Calculated properties

SiGe (space group R3, #146) by GFN1-xTB (tight binding) → volume of the conventional unit cell (hexagonal axes) 832.2 Å³, number of atoms in the cell 36
SnIn3Rh4 (space group I4/mmm, #139) by r2SCAN meta-GGA → volume of the conventional unit cell (16 atoms) 264.5 Å³, volume per atom 16.53 Å³
La2CaSe3 (space group P-3m1, #164) by SevenNet-0 (machine-learned potential) → volume of the conventional unit cell 166.6 Å³, number of atoms in the cell 6, volume per atom 27.77 Å³
CaB2Te4 (space group Cccm, #66) by N12 → volume of the conventional unit cell (28 atoms) 729.8 Å³
Ga4BaC5 (space group P21/m, #11) by r2SCAN+rVV10 → volume of the conventional unit cell (Z = 8) 1274 Å³
Ba2Al7Sn (space group P-4m2) by PET-OMat-S (machine-learned potential) → volume of the conventional unit cell 248.3 Å³, number of atoms in the cell 10, volume per atom 24.83 Å³
TaCrO4 (space group Cmmm, #65) by MACE-MPA-0 (machine-learned potential) → volume of the conventional unit cell (12 atoms) 135.2 Å³, volume per atom 11.27 Å³
BaBF5 (space group Pmn21, #31) by DFT (PBEsol) → volume of the conventional unit cell (Z = 2) 188.4 Å³
BiPbLi2Ca4 (space group R-3m, #166) by DFT (PBE) → volume of the conventional unit cell (hexagonal axes) 696.8 Å³, number of formula units Z 3, volume per atom 29.03 Å³
Rb2SrUS4 (space group P2/m) by r2SCAN+rVV10 → volume of the conventional unit cell 234.0 Å³, number of formula units Z 1, volume per atom 29.25 Å³
Y2Pr2BBr5 (space group C2/m, #12) by r2SCAN+rVV10 → volume of the conventional unit cell (Z = 2) 583.8 Å³
Pb2SrCs2Se4 (space group C2/m, #12) by r2SCAN meta-GGA → volume of the conventional unit cell (18 atoms) 668.0 Å³
Cs3ClI2 (space group P-3m1, #164) by AM05 → volume of the conventional unit cell (Z = 1) 322.0 Å³
Ta3FePt (space group Cmme) by DFT (PBEsol) → volume of the conventional unit cell (Z = 8) 636.5 Å³, volume per atom 15.91 Å³
rhombohedral MoS2 by rev-vdW-DF2 → volume of the conventional unit cell (hexagonal axes) 160.0 Å³, number of atoms in the cell 9
Pt6Ge2Si (space group P-6, #174) by PET-OMAD-S (machine-learned potential) → volume of the conventional unit cell (9 atoms) 134.3 Å³, volume per atom 14.92 Å³
RhFrF6 (space group R-3, #148) by r2SCAN meta-GGA (remark: doubtful: two programs disagree under PBEsol) → volume of the conventional unit cell (hexagonal axes) 440.0 Å³, number of atoms in the cell 24
Sc2GeSiO7 (space group Cm, #8) by DFT (PBE) → volume of the conventional unit cell (22 atoms) 270.3 Å³, volume per atom 12.29 Å³
V8MgCa7O16 (space group C2/m, #12) by HSE06 hybrid DFT → volume of the conventional unit cell 724.5 Å³, number of atoms in the cell 64
Sn2Li5 (space group R-3m, #166) by MACE-MPA-0 (machine-learned potential) → volume of the conventional unit cell (hexagonal axes, Z = 3) 379.1 Å³
B2 TlCa by DFT-LDA → volume of the conventional unit cell 52.95 Å³, number of atoms in the cell 2, volume per atom 26.47 Å³
Ga2SeS4 (space group I4/m, #87) by r2SCAN meta-GGA → volume of the conventional unit cell 310.5 Å³, number of formula units Z 2
V5BiO10 (space group P1, #1) by r2SCAN+U → volume of the conventional unit cell 730.9 Å³, number of formula units Z 4
FeFrF6 (space group R-3m, #166) by B3LYP → volume of the conventional unit cell (hexagonal axes, 24 atoms) 473.6 Å³, volume per atom 19.73 Å³